First-principles data

We ran r2SCAN on AlB2Cr2 in P4/mbm, no. 127 (remark: The state that began with all its spins parallel has moments of quite other sizes, and lies 4.0 meV per spin above this order in r2SCAN, which is far less than in the model. So its spins don't follow the model, and none of these values can be relied on) and found that its MFA critical temperature Tc is 77 K and its magnon bandwidth is 158 meV.

When the (10-11) surface of La3ZnN in R-3c (ending in La over LaZn) is calculated with r²SCAN+rVV10, the work function φ is 3.1 eV.